formula; symmetry; theory; remark; result
CeTe3 (cerium tritelluride); Cmcm, #63; SCAN; in its own antiferromagnetic order; net magnetic moment 0.00 μB/formula unit
Cs3IO2(IO3)2; Cm; r²SCAN+rVV10; -; total spin moment 0.00 μB/formula unit
MoVS2Se2; P3m1, #156; GGA-PBEsol; -; total spin moment 0.45 μB per formula unit
NaLiCuP; Pmn2_1, #31; r²SCAN; -; total spin moment 0.00 μB per formula unit
Po2Te3; P3121; r²SCAN+rVV10; -; total magnetic moment 0.00 μB per formula unit
LaIr3; R-3m; GGA-PBE; -; net magnetisation per formula unit 0.00 Bohr magnetons
NiFe; Pm-3m; GGA-PBE; -; magnetic moment per formula unit 3.46 μB
Be3Nb2S6; Pm, #6; r²SCAN; -; magnetic moment per formula unit 0.00 μB